Calculated properties

Cd5CrNi2O8 [P4/mmm]
functional: PBEsol
remark: another spin order may be lower
net magnetic moment: 6.06 μB per formula unit

Zr-Ni-Au-Al compound ZrNiAuAl [#186]
functional: r2SCAN
net magnetic moment: 0.22 μB/formula unit

PbF2 (lead fluoride) [#139]
functional: r2SCAN
total magnetic moment per formula unit: 0.00 μB

Li3BO3 [#160]
functional: r2SCAN
total magnetic moment: 0.00 μB per formula unit

Li4MnF7 (lithium manganese fluoride) [#216]
functional: PBE
remark: another spin order may be lower
net magnetic moment: 4.00 μB per formula unit

Ga2Al2SeS5 [P2/m]
functional: optB86b-vdW
magnetic moment: 0.00 μB/formula unit

Sr2RhGa [R3m]
functional: optB86b-vdW
total magnetic moment per formula unit: 0.00 μB

Li2Ti3Sb2Te2 [#164]
functional: r2SCAN
magnetic moment: 0.00 μB per formula unit

orthorhombic SiS2 [Ibam]
functional: HSE06+D3
total magnetic moment: 0.00 μB per formula unit

Zr-Fe-Ru-Sn compound ZrFeRuSn [#216]
functional: r2SCAN+rVV10
net magnetic moment: 0.00 μB per formula unit

RbLiY2O4 (rubidium lithium yttrium oxide) [#10]
functional: r2SCAN
total spin moment: 0.00 μB/formula unit

Sr3Ga2O6 (strontium gallium oxide) [#139]
functional: HSEsol
total spin moment: 0.00 μB per formula unit

Co-Au-Cu-Bi compound CoAu2CuBi2 [#12]
functional: SOGGA
total magnetic moment: 0.00 μB per formula unit

Ti4CN3 [C2/m]
functional: r2SCAN
total magnetic moment per formula unit: 0.00 μB

KCaInAs2 (potassium calcium indium arsenide) [#119]
functional: HSEsol
net moment: 0.00 μB/formula unit

CrAlCl6 (chromium aluminum chloride) [#148]
functional: PBEsol
remark: another spin order may be lower
net magnetic moment: 3.00 μB/formula unit